{"formula": "ordered Cs0.25Rb0.25Li0.5I", "sg": "Imm2, #44", "xc": "r2SCAN", "mean distance from Rb to its 16 nearest neighbours [Å]": 4.317}